| crystal | symmetry | method | longest distance from V to its first shell of neighbours [Å] |
|---|---|---|---|
| orthorhombic V-W-Fe compound V₆WFe | Amm2 | r²SCAN | 3.032 |